formula  space group  system  theory  result
PdRhLaP2  P4/nmm  -  r2SCAN meta-GGA  unscreened intraband plasma energy 4.26 eV; lowest bare plasma energy over all polarisations 2.76 eV; lowest volume plasmon energy Ep 16.49 eV; −ε1/ε2 at 633 nm 0.06; total solar absorptance of an opaque surface 49 %; visible transmittance T_vis at a film thickness of 10 nm 42 %
UMn2Ge2  I4/mmm  (101) surface, ending in Mn over Ge and, on the other side, ending in U over Mn  r2SCAN meta-GGA  average surface energy 1.97 J/m²; azimuthally averaged mean surface stress (tensile > 0) -0.2 N/m
SrCaWO5  P1  -  r2SCAN meta-GGA  mean atomic volume 16.2 A^3/atom
Ni4MnCe  F-43m  -  r2SCAN meta-GGA  logarithmic derivative of the magnetic moment with respect to volume 0.81; bulk modulus under hydrostatic loading 146 GPa